Computed values

We ran PBEsol+DMFT on the (100) surface of Co2PtNi8 in C2/m (6.1 Å film) and found that its largest lasting moment of a d shell in the paramagnet is 1.794 μB and its largest instantaneous moment of a d shell is 1.938 μB. We ran r²SCAN on NiCuSn intermetallic in P4$_2$/mmc and found that its electrons per atom (filled shells, Ni 3d) is 9.0, its band centre from the Fermi level (filled shells, Ni 3d) is -2.21 eV, its electrons per atom (filled shells, Cu 3d) is 9.8, its band centre from the Fermi level (filled shells, Cu 3d) is -3.02 eV, its electrons per atom (filled shells, Sn 5s) is 1.5 and its band centre from the Fermi level (filled shells, Sn 5s) is -8.09 eV. When Eu2Ni4GeSi3 in P4mm is calculated with r²SCAN, the net moment is 0.00 μB per atom. We ran r²SCAN on Pu$_3$GeC in P6$_3$/mmc and found that its interband ε2 (0.5 eV) is 19, its interband ε2 (0.75 eV) is 22, its interband ε2 (1 eV) is 27, its interband ε2 (1.25 eV) is 25, its interband ε2 (1.5 eV) is 24 and its interband ε2 (2 eV) is 18. When In$_2$AlF$_9$ (indium aluminum fluoride) in P321 is calculated with r²SCAN (remark: signs depend on the cell's orientation), the piezoelectric strain coefficient (d11) is -3.6 pC/N and the piezoelectric strain coefficient (d14) is -1.3 pC/N. We ran r²SCAN+rVV10 on TaN(10-10) [P-62m] grown on CuAl(11-2) [C2/m] and found that its work of separation is 3.37 J/m², its shortest distance across is 1.88 Å and its contact potential is 0.160 eV. We ran r²SCAN+rVV10 with HSE06 band edges on a Pd$_4$Se(001) [P-42$_1$c]/BaSe(100) [Fm-3m] Schottky contact (remark: this method failed a lab check: a barrier's change between two metals on one substrate) and found that its electron barrier is 1.09 eV and its hole barrier is 1.58 eV. When BaCaPd4 in F-43m is calculated with r²SCAN, the field gradient Vzz (Ba) is 0.00 ×10²¹ V/m² and the field gradient Vzz (Ca) is 0.00 ×10²¹ V/m². When Ba$_2$HfZrO$_6$ (barium hafnium zirconium oxide) in Fm-3m (under biaxial strain of -3% in the (001) plane) is calculated with r²SCAN (remark: without LO-TO splitting), the top optical phonon is 893 cm⁻¹. We ran r²SCAN on LuPtAl in Pnma and found that its reflectance (450 nm) is 49 %, its reflectance (550 nm) is 50 %, its reflectance (633 nm) is 55 % and its reflectance (650 nm) is 55 %. We ran v2-sregTM on Ru$_2$CuAl$_3$ intermetallic in P4/nmm and found that its density of states within about 0.4 eV of the Fermi level is 0.326 states/eV per atom. We ran PBEsol on MgGeAs$_2$ in P-4m2 and found that its energy of formation is -0.17 eV per atom.